DFT results

Q: What does r2SCAN+rVV10 give for indium monobismuthide [Cmcm]?
A: The layer exfoliation energy is 29.0 meV Å⁻² and the non-dispersion part of the exfoliation energy is 11.0 meV Å⁻².

Q: What does r2SCAN+rVV10 give for bismuth(II) oxide [R$\bar{3}$m]?
A: The layer exfoliation energy is 33.0 meV Å⁻² and the non-dispersion part of the exfoliation energy is 5.9 meV Å⁻².